* Ba2HgCu (R3m): DFT-r2SCAN cell volume (hexagonal axes) 488.4 Å³, number of formula units Z 3
* FrMo(SO4)2 (P-3): r2SCAN+U cell volume (12 atoms) 196.9 Å³, volume per atom 16.41 Å³
* Na2Ag2Al (Immm): PET-OMAD-S (machine-learned potential) cell volume 225.3 Å³, number of formula units Z 2
* Ca2MnPaO6 (P2_1/c): r2SCAN+U cell volume 265.8 Å³, number of formula units Z 2
* InGaPSb (R3m): DFT-HSE06 cell volume (hexagonal axes) 656.1 Å³, number of formula units Z 6
* Cd3MgS3Se (P3m1): PET-OMAD-S+D3(BJ) (machine-learned potential) cell volume 194.1 Å³, number of formula units Z 1
* La6InPbGe (P-6): PET-OMAD-S (machine-learned potential) cell volume 282.5 Å³, number of atoms in the cell 9
* Ag6ZnIn (P4/mmm): DFT-PBE cell volume (Z = 1) 144.3 Å³, volume per atom 18.03 Å³
* Ba4CuAgO8 (Cmmm): MACE-MPA-0 (machine-learned potential) cell volume (28 atoms) 452.9 Å³
* AlBAs2 (P-4m2): DFT-r2SCAN cell volume 72.63 Å³, number of atoms in the cell 4, volume per atom 18.16 Å³
* Cu3BiS4 (I-42m): r2SCAN+SOC cell volume 323.2 Å³, number of formula units Z 2, volume per atom 20.20 Å³
* BaSnO2Br2 (P4mm): rev-vdW-DF2 cell volume (Z = 1) 132.8 Å³